Computed values

At the r2SCAN+rVV10 level, cadmium phosphinate [C2/c] shows a formation energy of -1.20 eV/atom.
At the BLYP level, strontium hexafluorogermanate [R-3] (remark: doubtful) shows a hole mass (harmonic mean over directions) of 6.428 m_e.